Simulation summary

- Ga4Ni2CoCa (R-3m, #166): r2SCAN E_above_hull 61 meV/atom, cohesive energy Ec 3.81 eV/atom, N(EF) 0.36 per eV per atom, unenhanced Sommerfeld coefficient γ 6.72 mJ/(mol K²), mass per unit volume 6.58 g/cm^3
- Cr4ZnCuS8 (F-43m, #216): r2SCAN E_above_hull 9 meV/atom, cohesive energy Ec 4.04 eV/atom, N(EF) 0.43 per eV per atom, unenhanced Sommerfeld coefficient γ 14.1 mJ/(mol K²), mass per unit volume 4.03 g/cm^3
- ZnSc3C (Pm-3m, #221): r2SCAN E_above_hull 9 meV/atom, cohesive energy Ec 4.75 eV/atom, N(EF) 0.59 per eV per atom, unenhanced Sommerfeld coefficient γ 6.95 mJ/(mol K²), mass per unit volume 3.89 g/cm^3
- Pd6GaAl (Cmmm): r2SCAN E_above_hull 15 meV/atom, cohesive energy Ec 4.44 eV/atom, N(EF) 0.42 per eV per atom, unenhanced Sommerfeld coefficient γ 7.84 mJ/(mol K²), mass per unit volume 10.4 g/cm^3
- Zn2Cu9Y3 (Immm, #71): r2SCAN E_above_hull 33 meV/atom, cohesive energy Ec 3.82 eV/atom, N(EF) 0.52 per eV per atom, unenhanced Sommerfeld coefficient γ 17.4 mJ/(mol K²), mass per unit volume 7.28 g/cm^3
- Ga7Cu2Sr3 (R-3m, #166): r2SCAN E_above_hull 109 meV/atom, cohesive energy Ec 3.13 eV/atom, N(EF) 0.37 per eV per atom, unenhanced Sommerfeld coefficient γ 10.6 mJ/(mol K²), mass per unit volume 6.04 g/cm^3
- Al3Cu2RhHf3 (P-62m, #189): r2SCAN E_above_hull 0.0 meV/atom, cohesive energy Ec 5.41 eV/atom, N(EF) 0.58 per eV per atom, unenhanced Sommerfeld coefficient γ 12.24 mJ/(mol K²), mass per unit volume 9.55 g/cm^3, formation energy with SOC -0.618 eV/atom
- GaAu8K4 (C2/m, #12): r2SCAN E_above_hull 0.0 meV/atom, cohesive energy Ec 2.97 eV/atom, N(EF) 0.23 per eV per atom, unenhanced Sommerfeld coefficient γ 7.0 mJ/(mol K²), mass per unit volume 9.15 g/cm^3, formation energy with SOC -0.373 eV/atom